Computed values

Compound, Space group, Theory, Energy above the ground-state hull [meV atom⁻¹], E_coh [eV/atom], Electronic DOS g(E_F) [per eV per atom], γ_band [mJ/(mol K²)], Crystal density [g/cc], ΔH_f (incl. SOC) [eV/atom]
Y6Rh2Au, Immm, r²SCAN, 48, 4.97, 0.94, 20.07, 6.84, -0.640